First-principles data

LaZnInSe3 [Pnma, orthorhombic] was studied in r2SCAN+rVV10 shifted to the HSE06 gap, where its theoretical onset above band gap equals 0.15 eV, its onset of direct absorption at 10 per μm equals 2.74 eV, its direct absorption at 589 nm equals 3.9 per μm and its efficiency of an ideal solar cell 0.5 μm thick by direct absorption equals 25.1 %.
Within r2SCAN+rVV10 shifted to the HSE06 gap, RbAg2SbS4 [P3221] is found to have a theoretical onset above band gap of 0.17 eV, an onset of direct absorption at 10 per μm of 2.68 eV, a direct absorption at 589 nm of 2.2 per μm and an efficiency of an ideal solar cell 0.5 μm thick by direct absorption of 21.4 %.
RbTlWCl6 [P-31c, trigonal] was studied in r2SCAN+U+rVV10 shifted to the HSE06 gap, where its theoretical onset above band gap equals 1.11 eV, its onset of direct absorption at 10 per μm equals 3.29 eV, its direct absorption at 589 nm equals 0.00 per μm and its efficiency of an ideal solar cell 0.5 μm thick by direct absorption equals 7.6 %.
Within r2SCAN+rVV10 shifted to the HSE06 gap, Ba2Ti3S8 [C2/m, monoclinic] is found to have a theoretical onset above band gap of 0.03 eV, an onset of direct absorption at 10 per μm of 1.99 eV, a direct absorption at 589 nm of 9.0 per μm and an efficiency of an ideal solar cell 0.5 μm thick by direct absorption of 29.3 %.
Cu2GaAlSe4 [I-4, tetragonal] was studied in r2SCAN shifted to the HSE06 gap, where its theoretical onset above band gap equals 0.11 eV, its onset of direct absorption at 10 per μm equals 2.83 eV, its direct absorption at 589 nm equals 3.3 per μm and its efficiency of an ideal solar cell 0.5 μm thick by direct absorption equals 24.1 %.
Rb3PbSn2Cl9 [P-3m1, trigonal] was studied in r2SCAN shifted to the HSE06 gap+SOC, where its theoretical onset above band gap equals 0.20 eV, its onset of direct absorption at 10 per μm equals 2.40 eV, its direct absorption at 589 nm equals 7.5 per μm and its efficiency of an ideal solar cell 0.5 μm thick by direct absorption equals 26.0 %.
CsF3 [R-3m, rhombohedral] was studied in r2SCAN shifted to the HSE06 gap, where its theoretical onset above band gap equals 0.17 eV, its onset of direct absorption at 10 per μm equals 4.39 eV, its direct absorption at 589 nm equals 0.00 per μm and its efficiency of an ideal solar cell 0.5 μm thick by direct absorption equals 0.0 %.
Rb11O5Br [C2/m, monoclinic] was studied in r2SCAN+rVV10 shifted to the HSE06 gap, where its theoretical onset above band gap equals 0.32 eV, its onset of direct absorption at 10 per μm equals 2.38 eV, its direct absorption at 589 nm equals 4.7 per μm and its efficiency of an ideal solar cell 0.5 μm thick by direct absorption equals 20.9 %.